Simulation summary

When InAlP2 in I-42d is calculated with r2SCAN+rVV10, the net magnetic moment is 0.00 μB per formula unit.
When CoO4Te in P21/c, no. 14 is calculated with r²SCAN, the total spin moment is 0.00 μB per formula unit.
We ran r2SCAN+rVV10 on Br2CsRb in Fm-3m, no. 225 and found that its magnetic moment is 0.00 μB per formula unit.
When Sc3NiIn2 in P4/mmm is calculated with WC (remark: doubtful: a missing or small moment may come from starting with too little spin, or none), the total spin moment per formula unit is 0.00 μB.
When Mn4C2PSe in P-6m2 is calculated with vdW-DF-cx (remark: another spin order may be lower), the total magnetic moment per formula unit is 8.27 μB.
When LaPPd in P63/mmc, no. 194 is calculated with r²SCAN, the total spin moment per formula unit is 0.00 μB.
We ran r²SCAN on In2MgN4Zr in Pmn21, no. 31 and found that its M_tot is 0.00 μB per formula unit.
We ran r2SCAN+rVV10 on ThNI in R-3m and found that its magnetic moment per formula unit is 0.00 μB.